[r2SCAN with HSE06 band edges] BaSrCu2Se2F2 in P4mm, H in an interstitial position (H_{i}): d_FC (hole capture, initial charge state -1) = 0.33 eV, average phonon energy for hole capture in charge state -1 = 58 meV, lower limit on the Huang–Rhys factor for hole capture by a center of charge -1 = 5.8